DFT results

Within HISS, BaSrZnAg (F-43m) is found to have a lowest optical phonon at the zone centre (negative if imaginary) of 50.05 cm⁻¹.
ZnCd$_3$Te$_3$Se (R3m) was studied in DFT-r2SCAN, where its lowest optical phonon at the zone centre (negative if imaginary) equals 37.31 cm⁻¹.
Within PET-OMat-S (machine-learned potential), NbP$_2$ (niobium phosphide) (C2/m) (ε$_{biax}$ = -0.5% in the (001) plane) is found to have a lowest optical phonon at the zone centre (negative if imaginary) of 147.0 cm⁻¹.
Within r²SCAN+D3(BJ)-ATM, AuRb3KICl2 (Pm, #6) is found to have a lowest optical phonon at the zone centre (negative if imaginary) of 26.97 cm⁻¹, a mean electronic relative permittivity of 2.744 and a long-wavelength refractive index (mean over directions) of 1.656.